First-principles data

HSE06 hybrid DFT run on wurtzite AlSb finished: unit cell volume = 117.5 Å³, number of formula units Z = 2, volume per atom = 29.37 Å³
PBE+U run on VCdAsO6 (P-1) finished: unit cell volume = 221.5 Å³, number of atoms in the cell = 18